According to r2SCAN, Sr2Ti2As2OF2 [I4/mmm] has a rms displacement at 298 K (Sr, c) of 0.096 Å, a rms displacement at 298 K (Sr, perpendicular to c) of 0.087 Å, a rms displacement at 298 K (Ti, c) of 0.092 Å, a rms displacement at 298 K (Ti, perpendicular to c) of 0.077 Å, a rms displacement at 298 K (As, c) of 0.079 Å and a rms displacement at 298 K (As, perpendicular to c) of 0.082 Å.

According to r²SCAN+rVV10, triclinic Cs2Hg3Ge2S8 [P-1, No. 2] has a rms displacement at 298 K (Ge, a) of 0.116 Å, a rms displacement at 298 K (Ge, b) of 0.134 Å, a rms displacement at 298 K (Ge, c) of 0.130 Å, a rms displacement at 298 K (S, a) of 0.144 Å, a rms displacement at 298 K (S, b) of 0.156 Å and a rms displacement at 298 K (S, c) of 0.150 Å.